DFT results

Formula	Space group	Functional	Calculated onset above band gap [eV]	Onset of direct absorption at 10 per μm [eV]	Direct absorption at 589 nm [per μm]	Efficiency of an ideal solar cell 0.5 μm thick by direct absorption [%]
CeB12H12	P31c	r2SCAN shifted to the HSE06 gap	0.02	1.15	6.1	31.9
Ba2YNpS6	P21/c	r2SCAN+rVV10 shifted to the HSE06 gap	0.07	2.30	1.8	24.9
UHICl	R3m	r2SCAN+rVV10 shifted to the HSE06 gap	0.02	2.50	0.00	15.7
Ba2TaVS6	C2/m	r2SCAN shifted to the HSE06 gap	0.22	1.79	9.2	26.9